[Boltzmann equation in r2SCAN+U] layered lithium chromium oxide in R-3m, no. 166 (remark: without scattering by spins): ratio of the best direction's lattice thermal conductivity to the worst's at 300 K by the Boltzmann equation in r2SCAN+U = 3.83, lattice thermal conductivity in its worst direction at 300 K by the Boltzmann equation in r2SCAN+U = 5.29 W/(m K), mean lattice thermal conductivity in r2SCAN+U at 300 K = 15.27 W/(m K)